We ran r²SCAN on AuCu3-type GdSn₃ and found that its ΔE_hull is 46 meV atom⁻¹, its cohesion energy is 3.87 eV per atom, its total DOS at the Fermi energy is 0.58 per eV per atom, its Sommerfeld constant without mass enhancement is 5.48 mJ/(mol K²), its density is 8.19 g/cm³ and its formation energy with SOC is -0.419 eV per atom. Measurements on it find a formation enthalpy of -48.78 kcal/mol (AuCu3 type, 298 K, DTA). When LaNiO₂(O₂) (P1̄) is calculated with r2SCAN+U, the heat capacity at 50 K and constant volume is 20.4 J/(mol K), the heat capacity at 100 K and constant volume is 51.6 J/(mol K), the heat capacity at 200 K and constant volume is 93.0 J/(mol K), the heat capacity at 298 K and constant volume is 115.2 J/(mol K), the heat capacity at 600 K and constant volume is 138.6 J/(mol K) and the heat capacity at 1000 K and constant volume is 145.2 J/(mol K). When Cr₂RhPt (Pmm2) is calculated with r²SCAN, the ΔE_hull is 34 meV atom⁻¹, the cohesion energy is 4.80 eV per atom, the total DOS at the Fermi energy is 0.74 per eV per atom, the Sommerfeld constant without mass enhancement is 6.96 mJ/(mol K²), the density is 11.95 g/cm³ and the formation energy with SOC is -0.275 eV per atom. We ran r²SCAN on DyIrSi (Pnma) and found that its heat capacity at 50 K and constant volume is 24.6 J/(mol K), its heat capacity at 100 K and constant volume is 46.5 J/(mol K), its heat capacity at 200 K and constant volume is 63.9 J/(mol K), its heat capacity at 298 K and constant volume is 69.3 J/(mol K), its heat capacity at 600 K and constant volume is 73.5 J/(mol K) and its heat capacity at 1000 K and constant volume is 74.4 J/(mol K). When CdGe₂O₅ (P1̄) is calculated with r²SCAN, the heat capacity at 50 K and constant volume is 23.2 J/(mol K), the heat capacity at 100 K and constant volume is 60.8 J/(mol K), the heat capacity at 200 K and constant volume is 115.2 J/(mol K), the heat capacity at 298 K and constant volume is 146.4 J/(mol K), the heat capacity at 600 K and constant volume is 181.6 J/(mol K) and the heat capacity at 1000 K and constant volume is 192.8 J/(mol K). We ran r²SCAN on Cu₃Ag₂Zn₄ (C2/m) and found that its ΔE_hull is 69 meV atom⁻¹, its cohesion energy is 2.61 eV per atom, its total DOS at the Fermi energy is 0.26 per eV per atom, its Sommerfeld constant without mass enhancement is 5.49 mJ/(mol K²) and its density is 8.97 g/cm³. When La8CoIrAu2 (P2/m) is calculated with r²SCAN, the ΔE_hull is 91 meV atom⁻¹, the cohesion energy is 4.60 eV per atom, the total DOS at the Fermi energy is 1.12 per eV per atom, the Sommerfeld constant without mass enhancement is 31.6 mJ/(mol K²), the density is 7.66 g/cm³ and the formation energy with SOC is -0.435 eV per atom. When Os4Rh5 (I4/mmm) is calculated with PBEsol+DMFT, the linear specific heat coefficient γ is 21.096 mJ/(mol K²).